Simulation summary

Formula; Symmetry; Functional; Result
ScAlInTe4; Imma, no. 74; PET-MAD-S 1.6 (machine-learned potential); "volume of the unit cell 878.8 Å³; number of formula units Z 4"
GeSi3; Cmme; SOGGA; "volume of the unit cell 346.7 Å³; number of formula units Z 4"
BaCuScSe3; Cmcm; DFT-r2SCAN; "volume of the unit cell 579.6 Å³; number of atoms in the cell 24; volume per atom 24.15 Å³"
HfPbGeSiO8; P-1; SevenNet-0 (machine-learned potential); "volume of the unit cell (12 atoms) 133.3 Å³; volume per atom 11.11 Å³"